DFT results

crystal  symmetry  method  mean Bader basin volume (Ca) [Å³]  mean Bader basin volume (Ni) [Å³]  mean Bader basin volume (Zn) [Å³]
Ca2Ni5Zn5  Pmmm  r2SCAN meta-GGA  13.2  15.8  14.7